Task: estimate the r2SCAN+rVV10 result for MoTi₂Se₃Te₃ in P3m1.
Answer: volume 24.2 Å³ per atom